First-principles data

Q: What does GW (G0W0@r2SCAN) give for rhombohedral CaGa2P2O7 (R32)?
A: The calculated band gap is 6.24 eV.

Task: estimate the hybrid DFT (HSE06) result for BaLaCuTe3 (Pnma).
Answer: calculated band gap 1.42 eV

Q: What does BEEF-vdW give for Y8Cu5AuZn2 (I4/mmm)?
A: The calculated band gap is 0.00 eV.

Q: What does r2SCAN+rVV10 give for triclinic C17H9Cl2NO3Zn (P-1)?
A: The calculated band gap is 1.66 eV.

Task: estimate the DFT (LDA) result for orthorhombic TiGeSeTe3 (Cmc21) (same cell size and shape as ZrGeSeTe3).
Answer: calculated band gap 0.26 eV

Task: estimate the hybrid DFT (HSE06) result for monoclinic Tl3Dy2SbTe6 (C2/m) (remark: 4f levels left out).
Answer: calculated band gap 0.67 eV

Q: What does hybrid DFT (HSE06) give for rhombohedral InB4NAs4 (R3m) (+2.4% biaxial strain in (10-10), no Poisson relaxation)?
A: The calculated band gap is 0.67 eV.

Task: estimate the DFT (r2SCAN) result for monoclinic Cs2SrSnI6 (P21/c).
Answer: calculated band gap 3.02 eV